DFT results

| Crystal | Case | Functional | Remark | Metastable E(0/−1) - E_VBM [eV] | Metastable E_CBM - E(0/−1) [eV] | Metastable E(−1/−2) - E_VBM [eV] | Metastable E_CBM - E(−1/−2) [eV] |
|---|---|---|---|---|---|---|---|
| cubic zinc telluride | P-P pair (P_Te–P_Te) | HSE06 hybrid DFT | a level of P_Te–P_Te(-1) may be missing; a lower state of P_Te–P_Te(-1) may be missing | 0.32 | 1.92 | 0.15 | 2.09 |